Computed values

We ran PBE on Si₅C₄Ge (Cm) and found that its unit cell volume (20 atoms) is 242.2 Å³.
When NiRuGe4 (I4/mcm) is calculated with r2SCAN, the unit cell volume is 360.5 Å³ and the number of atoms in the cell is 24.
When Re₂N (P6₃/mmc) is calculated with PET-OMat-S (machine-learned potential), the unit cell volume is 69.98 Å³ and the number of atoms in the cell is 6.
When NaMnO4 (P21/c) is calculated with r2SCAN+rVV10, the unit cell volume (24 atoms) is 321.6 Å³ and the volume per atom is 13.40 Å³.